Calculated properties

When Lu₂MgS₄ thiospinel is calculated with Meep, on r2SCAN with the gap of HSE06, the efficiency η of a metalens zone (λ = 532 nm) is 50.9 %.